First-principles data

RbLiNpBr$_{5}$ [#15] / r2SCAN+U / formation energy relative to the convex hull 42 meV/atom / volumetric mass density 4.06 g/cm³
Sr$_{4}$CoNbO$_{8}$ [#65], at T = 600 K / r2SCAN+U / size of cubic forces relative to harmonic forces in per cent for classical thermal motion 20 / percent of heat-carrying phonon scattering due to four-phonon processes 15 / coherence contribution to lattice thermal conductivity in percent 16
Ga$_{4}$AlInN$_{6}$ [#146] / r2SCAN meta-GGA / computed energy band gap 2.16 eV
In$_{3}$Al$_{2}$As$_{3}$Sb$_{2}$ [#160], (10-10) in-plane biaxial strain of +1.5% / DFT (PBEsol) / frequency of the lowest Γ-point optical mode (negative values denote imaginary frequencies) 28.51 1/cm
CsAu$_{3}$Se$_{2}$ [#164] / HSE06 hybrid DFT / computed energy band gap 2.45 eV
Rb$_{2}$RhF$_{5}$ [#123] / r2SCAN meta-GGA / shortest Rh–F distance 1.97 Å / shortest Rb–F distance 2.97 Å
Sr2FePaO6 [Fm-3m] / r2SCAN+U shifted to the HSE06 gap / photon energy at which the direct absorption coefficient reaches 10 μm⁻¹ 4.68 eV / absorption coefficient at 589 nm from direct transitions 0.00 per μm / ideal PCE at 0.5 μm absorber thickness (direct transitions only) 0.3 %
CeAgI4 [P2/m] / r2SCAN+rVV10 / atomization energy per atom 3.35 eV per atom / volumetric mass density 5.41 g/cm³ / DFT+SOC formation energy -1.112 eV per atom
Y$_{2}$CoCuGe$_{4}$ [#38] / r2SCAN meta-GGA / shortest Co–Ge distance 2.26 Å / shortest Cu–Ge distance 2.29 Å / shortest Y–Ge distance 3.08 Å / shortest Y–Cu distance 3.09 Å
Sc$_{2}$PbTiO$_{6}$ [#146] / SevenNet-0 (machine-learned potential) (remark: without LO-TO splitting) / highest phonon wavenumber at q = 0 (without LO–TO splitting) 640 1/cm
CaSbO$_{3}$ [#148] / SevenNet-l3i5+D3(BJ) (machine-learned potential) / mean atomic volume 13.7 A^3/atom
BaGeV2O8 [P-3] / r2SCAN meta-GGA / effective mass of conduction electrons within the a–b plane 2.6 mₑ / m$_{e}$* along c 5.0 mₑ
NdEuCuS$_{3}$ [#62] / r2SCAN meta-GGA / elastic modulus c$_{11}$ 128 GPa / elastic modulus c$_{12}$ 34.7 GPa / elastic modulus c$_{13}$ 54.3 GPa / elastic modulus c$_{22}$ 134 GPa / elastic modulus c$_{23}$ 48.5 GPa / elastic modulus c$_{33}$ 110 GPa
Sr$_{2}$In [#157] / r2SCAN+D3(BJ)-ATM / mean density of states in a window of roughly ±0.4 eV centred on E$_{F}$ 0.850 states/eV per atom
AgGaP$_{2}$S$_{6}$ [#5] / DFT-LDA / m$_{e}$* 0.32 mₑ
Sc4CoAu [C2/c] / r2SCAN meta-GGA / lightness in the CIE L*a*b* color space 75 / colour parameter a* 0.00 / colour coordinate b* 5 / chroma in the CIE L*a*b* colour space 5
Sr$_{3}$CaNi$_{2}$ [#12] / r2SCAN+rVV10 / volumetric mass density 3.39 g/cm³
CsTl$_{2}$NpBr$_{8}$ [#10] / r2SCAN+U / Bader volume averaged over Cs sites 39.5 Å³ / Bader volume averaged over Tl sites 32.0 Å³ / Bader volume averaged over Np sites 19.7 Å³ / Bader volume averaged over Br sites 42.0 Å³
InB3P4 [P-4m2] / DFT-LDA / mean density of states in a window of roughly ±0.4 eV centred on E$_{F}$ 0.119 states/eV per atom
KCu$_{2}$NbSe$_{4}$ [#40], fluorine at the selenium position (F$_{Se}$), on the 4b lattice site at 0.25, 0.29, 0.49 / r2SCAN+rVV10 with HSE06 band edges / number of unpaired spins in charge state +1 0.00 / number of unpaired spins in charge state 0 1 / number of unpaired spins in charge state -1 0.00
P$_{2}$S$_{7}$ [#2] / r2SCAN+rVV10 / ΔE(VB1–VB2) 0.05 eV
ZnIn$_{2}$SiN$_{4}$ [#121] / SOGGA / frequency of the lowest Γ-point optical mode (negative values denote imaginary frequencies) 139.9 1/cm
RuRh2Ga3 [P-3m1] / r2SCAN meta-GGA / Ga 4p electron count per atom (filled states) 2.0 / centroid of the occupied Ga 4p PDOS (E$_{F}$ = 0) -4.53 eV
Ti3Au [P4/mmm], +2% biaxial strain in the (001) plane / HSE06 hybrid DFT / computed energy band gap 0.00 eV; vs measured: unstrained Ti3Au (A15, Pm-3n): band gap 0 eV (a metal, no gap)